formula & space group & case & theory & remark & result & lab value \\
\hline
Ba2Au3InSn4 & P-4m2 & - & r2SCAN & - & crystallographic density D$_x$ 8.93 g cm⁻³ & - \\
Sc$_2$MgCo$_5$B$_2$ & P4/mbm & - & r2SCAN & - & resistivity–mean free path product along the worst axis 40.9 ×10⁻¹⁶ Ω m²; spin polarisation of the current 5 % & - \\
ScHfC$_2$ & R$\bar{3}$m & - & r2SCAN & - & calculated band gap E$_g$ 0.00 eV & - \\
La$_2$Ni$_3$Si & P$\bar{6}$m2 & - & PBEsol & - & E$_{form}$ -0.49 eV/atom & - \\
CuAlSnSe$_4$ & I$\bar{4}$ & antisite Sn on the Al sublattice & HSE06 & further charges may be stable & (+/-) CTL above the VBM 1.49 eV; (+/-) CTL below the CBM 0.10 eV & - \\
MnFeSiO$_4$ & Pnma & - & r2SCAN+U & - & energy above hull (E$_{hull}$) 0.0 meV/atom; crystallographic density D$_x$ 4.23 g cm⁻³ & density 4.249 g/cm³ (olivine, 298 K, X-ray diffraction) \\
V6TeSe & Pm-3 & - & HSE06 & - & density of states within about 0.4 eV of the Fermi energy 0.413 states/eV per atom; formation energy referenced to the Pm$\bar{3}$n phases of V$_3$Te and V$_3$Se 24.88 meV/atom & - \\
diamond-cubic Ge & Fd-3m & P on Ge's site next to S on Ge's site & HSE06 & at or just beyond a band edge in HSE06 & (+/-) CTL above the VBM 0.81 eV; (+/-) CTL below the CBM -0.06 eV & - \\
Sr3Fe2VO9 & P-3m1 & - & r2SCAN+U & - & slope of ln(magnetic moment) vs. ln(volume) 0.12; bulk modulus 155 GPa & - \\
Sc4CP2 & Pbam & - & r2SCAN & - & elastic constant C$_{11}$ 199 GPa; elastic constant C$_{12}$ 65.9 GPa; elastic constant C$_{13}$ 67.8 GPa; elastic constant C$_{22}$ 178 GPa; elastic constant C$_{23}$ 60.5 GPa; elastic constant C$_{33}$ 188 GPa & - \\
Fe$_5$Ni$_6$Ga & Immm & - & r2SCAN & - & elastic constant C$_{44}$ 111 GPa; elastic constant C$_{55}$ 111 GPa; elastic constant C$_{66}$ 118 GPa & - \\
Ca$_3$MgSe$_4$ & P4/mmm & free carriers (electrons) & HSE06 with spin–orbit coupling & - & peak relaxation-time-normalized power factor at room temperature 5.8 ×10¹⁰ W/(m K² s); peak relaxation-time-normalized power factor at 600 K 21 ×10¹⁰ W/(m K² s); peak relaxation-time-normalized power factor at 900 K 44 ×10¹⁰ W/(m K² s) & - \\
Hf$_6$CoSb$_2$ & P$\bar{6}$2m & - & r2SCAN & - & bare conduction-electron plasma energy E$_p$ 3.35 eV; minimum unscreened plasma energy over polarizations 1.64 eV; lowest plasmon excitation energy 18.33 eV; solar energy absorption of an opaque layer 46 %; fraction of daylight transmitted by a 10-nm-thick film 25 %; hyperbolic spectral bandwidth Δ(ħω) 0.00 eV & - \\
Fd-3m LiZn(111) on P4/nmm WO3(001) & - & - & r2SCAN+rVV10 & - & minimum interfacial distance 1.87 Å; interface dipole potential -3.10 eV & - \\
Pd$_8$Ni$_3$Pt & P1 & +1.6% uniaxial strain along [100] & r2SCAN & - & V/N 14.3 Å^3/atom & - \\
Hf2CuAuGa2 & P3m1 & - & r2SCAN & - & elastic constant C$_{11}$ 255 GPa; elastic constant C$_{12}$ 116 GPa; elastic constant C$_{13}$ 86.2 GPa; elastic constant C$_{33}$ 201 GPa; elastic constant C$_{44}$ 91.2 GPa; elastic constant C$_{14}$ 11.7 GPa & - \\
RhAsS & Pca2$_1$ & at 600 K & r2SCAN & - & third-order anharmonic force in classically sampled thermal configurations as a percent of the harmonic force 15; percentage of the inverse lifetime of heat-carrying phonons due to four-phonon collisions 4; percentage of κ$_{lat}$ carried by phonon coherences 1 & - \\
beta-CdTeO$_3$ & Pnma & - & r2SCAN & - & E$_{form}$ -1.24 eV/atom & CdTeO3 (amorphous): formation enthalpy -618 kJ/mol, or -1.28 eV/atom \\
Hf$_6$Tl$_2$O & Fm$\bar{3}$m & - & r2SCAN & - & K$_0$ 129 GPa & - \\
VO & Pmmn & - & r2SCAN & - & crystallographic density D$_x$ 5.72 g cm⁻³; signed distance to the hull of all other phases (positive above) 35 meV/atom; cohesive energy of the solid 5.98 eV/atom & VO (Fm-3m): density 5.758 g/cm³; VO (cubic, Fm-3m): cohesive energy 6.1555 eV per atom (0 K) \\
ScCo$_4$Sn$_2$Ge$_4$ & I$\bar{4}$2m & 119Sn Mössbauer effect & r2SCAN & - & δ$_{IS}$ (Sn, rel. to CaSnO$_3$ or SnO$_2$) 1.83 mm/s; Sn quadrupole splitting -2.31 mm/s; Sn-site V$_{zz}$ 27.6 ×10²¹ V/m²; η$_Q$(Sn) 0.28 & - \\
BaUTeO$_6$ & P$\bar{3}$1c & - & r2SCAN & - & energy above hull (E$_{hull}$) 148 meV/atom; cohesive energy of the solid 5.49 eV/atom; crystallographic density D$_x$ 6.20 g cm⁻³; formation energy with SOC -2.529 eV/atom & - \\
chalcopyrite ZnGeP2 & I-42d & P vacancy, in the growth that favours it most & r2SCAN with HSE06 band edges & further charges may be stable & midgap formation energy 1.77 eV & - \\
TlNiCo$_3$O$_8$ & C2/m & - & r2SCAN+U & - & E$_{form}$ -0.98 eV/atom & - \\